Simulation summary

RbGa₃ (I-4m2)
functional: r2SCAN+rVV10
volume of the conventional unit cell (Z = 6): 581.0 Å³
volume per atom: 24.21 Å³